crystal; space group; theory; result
MgPd3Ga2; P4/mmm, tetragonal; r2SCAN meta-GGA; "cell volume 89.82 Å³; number of atoms in the cell 6"
MgCd5Te6; Pm; PBEsol+D3(BJ); unit cell volume (Z = 1) 400.7 Å³